- Zr5PdIn4 [P4/mmm]: r2SCAN nearest neighbours (Zr–Pd) 2.90 Å, nearest neighbours (In–In) 3.14 Å, nearest neighbours (Zr–In) 3.14 Å, nearest neighbours (Zr–Zr) 3.14 Å